First-principles data

Pt3S2 [Immm] was studied in r²SCAN+rVV10, where its magnetic moment per formula unit equals 0.00 μB. Co₈(IO₃)(SO₄)₇F [Pm, No. 6] was studied in r²SCAN+U, where its magnetic moment per formula unit equals 0.00 μB. Within r²SCAN, LuN [Fm-3m, No. 225] is found to have a magnetic moment per formula unit of 0.00 μB. Within r²SCAN, CdAl₄As₃PSe [R3m, No. 160] is found to have a magnetic moment per formula unit of 0.00 μB. Li₂ZnAl₂O₅ [P2₁, No. 4] was studied in GGA-PBEsol, where its magnetic moment per formula unit equals 0.00 μB. Within GGA-PBEsol, Fe₆AlGaGe₄ [Immm, No. 71] (remark: another spin order may be lower) is found to have a magnetic moment per formula unit of 8.60 μB. TiV₃ [Fm-3m, No. 225] was studied in r²SCAN (remark: the magnetic order is undecided), where its magnetic moment per formula unit equals 0.95 μB. Within r²SCAN, Ba₄GaO [Pmn2₁, No. 31] is found to have a magnetic moment per formula unit of 1.15 μB. Within r²SCAN, Si₉O₂N₆ [P2₁, No. 4] is found to have a magnetic moment per formula unit of 0.00 μB. Within HSE06+D3, ZrSnS₄ [P2/m, No. 10] is found to have a magnetic moment per formula unit of 0.00 μB. Within GGA-PBEsol, CoAl₅ [I4/mcm, No. 140] is found to have a magnetic moment per formula unit of 0.00 μB. Within r²SCAN, Cr3Fe2Al6 [Immm] (remark: another spin order may be lower) is found to have a magnetic moment per formula unit of 11.48 μB. Within r²SCAN, Ti₂VN₃ [Pnma, No. 62] is found to have a magnetic moment per formula unit of 0.00 μB. Rh₂VSn [I4/mmm, No. 139] was studied in HSEsol (remark: in its own antiferromagnetic order), where its magnetic moment per formula unit equals 0.00 μB. BaMg(CO₃)₂ [R-3c, No. 167] was studied in HSE, where its magnetic moment per formula unit equals 0.00 μB. Within r²SCAN, Pr₈CoV₃O₁₆(AsO₄)₄ [Cm, No. 8] (remark: 4f moments left out) is found to have a magnetic moment per formula unit of 0.00 μB.